Computed values

[HSE06 with spin–orbit coupling] SnF3 (space group Fm-3m, no. 225), holes: maximum power factor per unit relaxation time (PF/τ) at 300 K = 31 ×10¹⁰ W/(m K² s), maximum power factor per unit relaxation time (PF/τ) at 600 K = 51 ×10¹⁰ W/(m K² s), maximum power factor per unit relaxation time (PF/τ) at 900 K = 64 ×10¹⁰ W/(m K² s)
[HSE06 with spin–orbit coupling] AgInHfS4 (space group Imma, no. 74), negative charge carriers (e⁻): maximum power factor per unit relaxation time (PF/τ) at 300 K = 4.2 ×10¹⁰ W/(m K² s), maximum power factor per unit relaxation time (PF/τ) at 600 K = 14 ×10¹⁰ W/(m K² s), maximum power factor per unit relaxation time (PF/τ) at 900 K = 25 ×10¹⁰ W/(m K² s)
[r²SCAN with spin–orbit coupling] lithium hexafluoroaurate (space group R-3, no. 148), negative charge carriers (e⁻) (remark: The electrons are so heavy that they may hop rather than move in bands, which the calculation assumes): maximum power factor per unit relaxation time (PF/τ) at 300 K = 18 ×10¹⁰ W/(m K² s), maximum power factor per unit relaxation time (PF/τ) at 600 K = 15 ×10¹⁰ W/(m K² s), maximum power factor per unit relaxation time (PF/τ) at 900 K = 12 ×10¹⁰ W/(m K² s)
[r²SCAN with spin–orbit coupling] Bi3NbO7 (space group P-1), electrons: maximum power factor per unit relaxation time (PF/τ) at 300 K = 14 ×10¹⁰ W/(m K² s), maximum power factor per unit relaxation time (PF/τ) at 600 K = 16 ×10¹⁰ W/(m K² s), maximum power factor per unit relaxation time (PF/τ) at 900 K = 16 ×10¹⁰ W/(m K² s)
[r²SCAN with spin–orbit coupling] La3BiO6 (space group R-3, no. 148), negative charge carriers (e⁻) (remark: The electrons are so heavy that they may hop rather than move in bands, which the calculation assumes): maximum power factor per unit relaxation time (PF/τ) at 300 K = 3.6 ×10¹⁰ W/(m K² s), maximum power factor per unit relaxation time (PF/τ) at 600 K = 2.5 ×10¹⁰ W/(m K² s), maximum power factor per unit relaxation time (PF/τ) at 900 K = 1.9 ×10¹⁰ W/(m K² s)
[HSE06 with spin–orbit coupling] ordered Mg0.8Zn0.2O (space group C2/m, no. 12), holes: maximum power factor per unit relaxation time (PF/τ) at 300 K = 28 ×10¹⁰ W/(m K² s), maximum power factor per unit relaxation time (PF/τ) at 600 K = 51 ×10¹⁰ W/(m K² s), maximum power factor per unit relaxation time (PF/τ) at 900 K = 63 ×10¹⁰ W/(m K² s)
[r²SCAN with spin–orbit coupling] La3InO6 (space group Cmc21, no. 36), holes: maximum power factor per unit relaxation time (PF/τ) at 300 K = 9.8 ×10¹⁰ W/(m K² s), maximum power factor per unit relaxation time (PF/τ) at 600 K = 14 ×10¹⁰ W/(m K² s), maximum power factor per unit relaxation time (PF/τ) at 900 K = 14 ×10¹⁰ W/(m K² s)
[r²SCAN with spin–orbit coupling] AgPN2 (space group I-42d, no. 122), negative charge carriers (e⁻): maximum power factor per unit relaxation time (PF/τ) at 300 K = 2.8 ×10¹⁰ W/(m K² s), maximum power factor per unit relaxation time (PF/τ) at 600 K = 7.8 ×10¹⁰ W/(m K² s), maximum power factor per unit relaxation time (PF/τ) at 900 K = 14 ×10¹⁰ W/(m K² s)
[HSE06 with spin–orbit coupling] CsCa(NO2)3 (space group R3, no. 146), holes (remark: The holes are so heavy that they may hop rather than move in bands, which the calculation assumes): maximum power factor per unit relaxation time (PF/τ) at 300 K = 13 ×10¹⁰ W/(m K² s), maximum power factor per unit relaxation time (PF/τ) at 600 K = 14 ×10¹⁰ W/(m K² s), maximum power factor per unit relaxation time (PF/τ) at 900 K = 14 ×10¹⁰ W/(m K² s)
[HSE06 with spin–orbit coupling] vanadium dioxyfluoride (space group Pnma, no. 62), negative charge carriers (e⁻): maximum power factor per unit relaxation time (PF/τ) at 300 K = 11 ×10¹⁰ W/(m K² s), maximum power factor per unit relaxation time (PF/τ) at 600 K = 19 ×10¹⁰ W/(m K² s), maximum power factor per unit relaxation time (PF/τ) at 900 K = 18 ×10¹⁰ W/(m K² s)
[r²SCAN with spin–orbit coupling] TlSe-type InGaSe2 (space group I4/mcm), holes (remark: The undoped crystal's own electrons and holes change the coefficient by 10 μV/K or more up to 10²⁰ per cm³ at 300 K, up to 10²⁰ at 600 K and up to 10²⁰ at 900 K, and the second set's often at heavier doping and lower temperature too. Those values hang on the overlap, and on giving electrons and holes the same relaxation time. r2SCAN can close a real gap. HSE06 gives these bands a gap of 0.10 eV): maximum power factor per unit relaxation time (PF/τ) at 300 K = 6.0 ×10¹⁰ W/(m K² s), maximum power factor per unit relaxation time (PF/τ) at 600 K = 13 ×10¹⁰ W/(m K² s), maximum power factor per unit relaxation time (PF/τ) at 900 K = 20 ×10¹⁰ W/(m K² s)
[HSE06 with spin–orbit coupling] Ba3Ge6O12N2 (space group P-3, no. 147), negative charge carriers (e⁻): maximum power factor per unit relaxation time (PF/τ) at 300 K = 2.6 ×10¹⁰ W/(m K² s), maximum power factor per unit relaxation time (PF/τ) at 600 K = 7.2 ×10¹⁰ W/(m K² s), maximum power factor per unit relaxation time (PF/τ) at 900 K = 13 ×10¹⁰ W/(m K² s)
[r²SCAN with spin–orbit coupling] Mg2ZrO4 (space group C2/m, no. 12), holes: maximum PF/τ at 300 K with a Seebeck coefficient of at least 100 μV/K in magnitude = 10 ×10¹⁰ W/(m K² s)
[r²SCAN with spin–orbit coupling] ScGaO3 (space group P63cm, no. 185), holes: maximum power factor per unit relaxation time (PF/τ) at 300 K = 35 ×10¹⁰ W/(m K² s), maximum power factor per unit relaxation time (PF/τ) at 600 K = 47 ×10¹⁰ W/(m K² s), maximum power factor per unit relaxation time (PF/τ) at 900 K = 47 ×10¹⁰ W/(m K² s)
[HSE06 with spin–orbit coupling] ordered BaZr0.25Ti0.75O3 (space group R-3m, no. 166), negative charge carriers (e⁻): maximum power factor per unit relaxation time (PF/τ) at 600 K = 13 ×10¹⁰ W/(m K² s), maximum power factor per unit relaxation time (PF/τ) at 900 K = 25 ×10¹⁰ W/(m K² s)
[r²SCAN with spin–orbit coupling] ordered GaAs0.75P0.25 (space group P-43m, no. 215), holes: maximum power factor per unit relaxation time (PF/τ) at 300 K = 9.2 ×10¹⁰ W/(m K² s), maximum power factor per unit relaxation time (PF/τ) at 600 K = 33 ×10¹⁰ W/(m K² s), maximum power factor per unit relaxation time (PF/τ) at 900 K = 65 ×10¹⁰ W/(m K² s)